| formula | theory | remark | effective work function [eV] |
|---|---|---|---|
| largely disordered Mo₃Y/Al₂O₃ gate stack, with 4.5 interfacial O atoms per nm² | r²SCAN | a learned potential made the glass; this method failed its lab check | 3.517 |